Simulation summary

Within r2SCAN+U, MgV3O7 in Cm is found to have a shear modulus of 39 GPa and a Young's modulus of 103 GPa.
TbHg in Pm-3m was studied in r2SCAN, where its density of states within about 0.2 eV of the Fermi level equals 4.048 states/eV per atom, its mean Fermi velocity equals 0.959 10⁵ m/s, its spin polarisation near the Fermi level equals -67.42 % and its largest spin moment on one atom equals 5.797 μB.
Within r2SCAN shifted to the HSE06 gap + SOC, BiScV2O8 in P-3m1 is found to have a refractive index at 589 nm (across c) of 2.18 and a refractive index at 589 nm (along c) of 2.27.
FeVTe4 in Pmn21 was studied in HSE06, where its calculated band gap equals 0.00 eV.
Within r2SCAN+rVV10 shifted to the HSE06 gap, C17H15BrN2O3 in P-1 is found to have a refractive index at long wavelengths of 1.75, an electronic permittivity of 3.07, a refractive index at 589 nm of 1.80, a birefringence at long wavelengths of 0.228, a birefringence at 589 nm of 0.256 and a Abbe number of 24.
RhOF in Pmmn was studied in r2SCAN+rVV10, where its layer spacing in the crystal equals 5.50 Å and its shortest contact between layers equals 2.79 Å.
Within r2SCAN, M-type LuTaO4 in C2/c (-1% uniaxial strain along [001]) is found to have a longest distance from Ta to its first shell of neighbours of 1.940 Å and a mean transverse strain of 0.312 %.
Within PET-MAD-S 1.6 (machine-learned potential), Mo3Rh2Cu3 in Amm2 (remark: doubtful: it relaxed to a cell whose proportions differ from the given one's by over 8%) is found to have a lowest optical phonon at the zone centre (negative if imaginary) of 40.55 cm⁻¹.
Cs2NaCrCl6 in P-3m1 was studied in r2SCAN+U+rVV10, where its calculated least direct gap equals 3.11 eV.
ordered NbAl0.5Ga0.5 in I-4m2 (SL with (m, n) = (1, 1)) was studied in PBEsol, where its volume equals 16.4 Å³ per atom.
C22H17P in P21 was studied in r2SCAN+rVV10 shifted to the HSE06 gap, where its calculated onset above band gap equals 0.06 eV, its onset of direct absorption at 10 per μm equals 2.61 eV, its direct absorption at 589 nm equals 0.00 per μm and its efficiency of an ideal solar cell 0.5 μm thick by direct absorption equals 10.2 %.
Within r2SCAN, TaNb6Ir in Pm-3 is found to have a states at the Fermi level per eV per atom of its element (Ta 5d) of 1.35, a states at the Fermi level per eV per atom of its element (Nb 4d) of 0.90 and a states at the Fermi level per eV per atom of its element (Ir 5d) of 0.31.